Simulation summary

formula  symmetry  method  result
Zn5S3SeTe  R3m  DFT-LDA  cell volume V (hexagonal axes) 628.1 Å³; number of formula units Z 3
orthorhombic TlCeMnS3  Pnma  r2SCAN meta-GGA  cell volume (Z = 4) 588.7 Å³
TaC  Cmcm  DFT (PBEsol)  volume of the unit cell (Z = 4) 95.60 Å³
Heusler Rh2CuSn  Fm-3m  PET-OMAD-S (machine-learned potential)  unit cell volume 229.4 Å³; number of atoms in the cell 16
NaH  Fm-3m  revPBE  unit-cell volume (Z = 4) 119.0 Å³; volume per atom 14.87 Å³
Ba2BiNbO6  I4/m  DFT (PBEsol)  unit-cell volume (Z = 2) 309.3 Å³; volume per atom 15.47 Å³
zincblende GaBi  -  optB88-vdW  unit cell volume (8 atoms) 272.5 Å³; volume per atom 34.06 Å³
rhombohedral KClF2  R-3m  r2SCAN+D4  cell volume (hexagonal axes) 270.9 Å³; number of formula units Z 3
trigonal InGa3Al4N8  P3m1  DFT (PBEsol)  volume of the conventional unit cell 182.3 Å³; number of formula units Z 1
rhombohedral Pd3SeS5  R3  rev-vdW-DF2  conventional cell volume (hexagonal axes, 27 atoms) 476.0 Å³
MgZn3O4  Cm  r2SCAN meta-GGA  unit cell volume (16 atoms) 189.6 Å³
LiScZrON2  Imm2  r2SCAN+rVV10  unit cell volume 134.5 Å³; number of atoms in the cell 12
Sr3Mn2WO9  P63mc  PBE+U  conventional cell volume 402.0 Å³; number of atoms in the cell 30
monoclinic Ta3VSe10  Cm  DFT (PBEsol)  conventional cell volume (28 atoms) 787.4 Å³
Na3LuCl6  R3  r2SCAN meta-GGA  cell volume (hexagonal axes) 765.1 Å³; number of formula units Z 3
rhombohedral V4Re3  R-3m  SG4  unit cell volume (hexagonal axes) 284.1 Å³; number of formula units Z 3